| Compound | Symmetry | Case | Theory | Remark | Result | experiment |
|---|---|---|---|---|---|---|
| Ba4 O12 Sn3 Sr1 | Im-3m | - | DFT (r2SCAN) | - | ε′(633 nm) 2.5; imaginary permittivity ε″ at 633 nm 0.47 | - |
| C<sub>18</sub>H<sub>10</sub>ClN<sub>3</sub>O<sub>3</sub> | P-1 | - | r2SCAN+rVV10 | - | hole effective mass m<sub>h</sub>* at 4° to the [110] axis 1.5 mₑ; hole effective mass m<sub>h</sub>* at 3° to the [1−10] axis 1.6 mₑ | - |
| I7 Po1 Y3 | P3m1 | - | r2SCAN+rVV10 | - | average QTAIM charge of Y 1.92 e; average QTAIM charge of Po -1.05 e; average QTAIM charge of I -0.67 e | - |
| TaTi3CN | Cm | - | DFT-PBEsol | - | volume 12.7 Å^3/atom | - |
| Na2Ti3O7 | P21/m | - | DFT (r2SCAN) | - | formation energy from the elements -3.02 eV atom⁻¹ | formation enthalpy = -3481.9 kJ/mol (monoclinic, 298 K) |
| Fe2 Rh1 | Cmmm | - | DFT (r2SCAN) | - | λ at the reflectance dip 630 nm; reflectivity at the dip 55 % | - |
| Cl4 Cu1 Ga1 | P-42c | - | DFT (r2SCAN) | - | longitudinal e<sub>max</sub> 0.10 C m⁻²; maximum longitudinal piezoelectric strain constant 5.4 pC/N; max. piezo charge constant d (shear mode) 14.7 pC/N; absolute value of the hydrostatic piezoelectric charge coefficient 0.0 pC/N; highest longitudinal piezoelectric coefficient g 121 mV m/N; highest thickness coupling coefficient k_t² 0.8 % | - |
| ZrTiNi2 | P21/m | - | DFT (r2SCAN) | - | elastic stiffness constant C<sub>11</sub> 209 GPa; elastic stiffness constant C<sub>12</sub> 124 GPa; elastic stiffness constant C<sub>13</sub> 127 GPa; elastic stiffness constant C<sub>22</sub> 228 GPa; elastic stiffness constant C<sub>23</sub> 137 GPa; elastic stiffness constant C<sub>33</sub> 184 GPa | - |
| Cd2 Ge1 N4 Si1 | I-42m | +3% equibiaxial strain in (001) | hybrid DFT (HSE06) | - | theoretical E<sub>gap</sub> 1.57 eV | - |
| BaInSi | P63/mmc | - | DFT (r2SCAN) | - | ε′(633 nm) 11; imaginary permittivity ε″ at 633 nm 16 | - |
| Co4Pd | R-3m | - | EAM (force field) | - | volume 12.1 Å^3/atom | - |
| V1 W7 | P4/mmm | - | HSE12 | - | DOS within ~0.2 eV of E<sub>F</sub> 0.254 states/eV per atom | - |
| Sr2Pd6BSi | R-3m | Ba substituting for Sr, 1 in 8 | vdW-DF-C09 | doubtful: it includes the strain energy of another functional's geometry | substitutional energy 0.26 eV | - |
| F2 N1 Re1 Se1 Y1 | P1 | - | r2SCAN+rVV10 | - | magnetic moment 0.00 Bohr magnetons per atom | - |
| KCaF<sub>3</sub> (potassium calcium fluoride) | Pm-3m | - | DFT (r2SCAN) | - | average QTAIM charge of K 0.91 e; average QTAIM charge of Ca 1.65 e; average QTAIM charge of F -0.85 e | - |
| CuC2N3 | Cmcm | (010) surface, ending in N over 2 C | r2SCAN+rVV10 | - | energy of occupied surface states above the valence band maximum 0.19 eV; half the trace of the surface stress tensor (tensile positive) 0.0 N/m | - |
| Mg6CrNiO8 | P4/mmm | neutral O vacancy (next to 2 Cr and 4 Mg), 32-atom cell | DFT (r2SCAN) | - | DOS within ~0.4 eV of E<sub>F</sub> 0.094 states/eV per atom; spin polarisation of the electronic states near the Fermi level -34.66 %; net spin magnetisation per cell 10.71 μB; largest local spin magnetic moment μ<sub>spin</sub> 3.147 μB | - |
| Cl8 Li2 Pu1 Sr1 | P2/m | - | r2SCAN+rVV10 | - | magnetic moment 0.33 Bohr magnetons per atom | - |
| Fd-3m LiZn(100) on I4/mmm Na2HgO2(001) | - | - | r2SCAN+rVV10 | - | shortest interatomic distance across the interface 1.76 angstrom; interfacial dipole energy 1.49 eV | - |
| Al3 Nb2 Pd1 | P6<sub>3</sub>/mmc | (10-10) facet, slab: large | DFT (r2SCAN) | - | S adsorption energy (r2SCAN) -3.07 eV | - |
| B2 iron rhodium | Pm-3m | double counting: fixed, bands: pbesol, kelvin: 600 | PBEsol+DMFT at 600 K with a fixed double counting | - | magnetic-ion character at the poorer band edge in DMFT, set to 0 if gapless or if a wide band determines the gap 0.00 %; mean persistent Fe moment (DMFT) 2.81 μB | - |
| Al16 Fe4 Hf1 Nb3 | P4/mmm | - | DFT (r2SCAN) | the magnetic order is undecided | maximum local magnetic moment 2.43 μB; net magnetization 0.28 T; magnitude of the spin polarisation of the Fermi-level density of states 45 %; E(lowest non-FM order) − E(FM) -1 meV per magnetic atom | - |
| K3PaNb2O9 | P-3m1 | - | DFT (r2SCAN) | - | volume 13.9 Å^3/atom | - |
| C<sub>7</sub>H<sub>3</sub>NF<sub>2</sub> | P-1 | - | r2SCAN+rVV10 | - | occupation n_2p per F atom 5.3; centre of gravity of the occupied F 2p states with respect to the top of the valence band -5.67 eV | - |